With r2SCAN, we obtain for PdY$_3$Si$_2$ (Pnma) an average volume per atom of 22.9 A^3/atom.